Simulation summary

1. LiCuF4 (Cmmm, #65): r²SCAN magnetic moment per atom 0.00 μB/atom
2. InScN2 (P3m1, #156), pressure: 9 GPa: PBEsol (remark: doubtful) total (electronic + ionic) dielectric constant 24.6
3. Pd2HgTe (P-6m2, #187): r2SCAN+rVV10 E_f -0.21 eV/atom
4. Sr3SbTe2 (P63/mcm), no spin: PBE E_f -1.35 eV/atom
5. TaNbP2 (P4/mmm, #123): PET-OMAD-S (machine-learned potential) volume per atom 15.8 Å³/atom
6. wurtzite aluminium nitride (P63mc, #186), ε_biax = -2% in the (0001) plane: GLLB-SC theoretical minimum direct energy gap 6.928 eV [lab value: unstrained AlN (hexagonal, P63mc): band gap = 6.0 eV]
7. CsCl-type ScRu: PBEsol electron-phonon resistivity at 300 K 7.9 uOhm cm
8. Li7Cr2O6F3 (P-1, #2): r2SCAN+U theoretical density 3.42 g/cm3, decomposition energy (negative if stable) 15 meV per atom
9. MgFeInS4 (P21/m, #11): r²SCAN volume per atom 22.6 Å³/atom
10. Sc2PtAu (Fm-3m, #225): r²SCAN planar-surface αs 37 %, plasmonic figure of merit −ε′/ε″ at 633 nm 0.89, reflectance (633 nm) 57 %, luminous transmittance in daylight (10 nm film) 64 %, reflectance difference between polarizations at 633 nm 0 points, second-highest principal plasma energy divided by the highest 1
11. CsInS2 (I4/mcm): PBE E_f -0.92 eV/atom
12. barium carbonate (BaCO3) (R3m, #160), uniaxially strained by +3% along [0001]: PBE+D3(BJ) (remark: doubtful) orientationally averaged effective hole mass (harmonic average) 2.519 m_0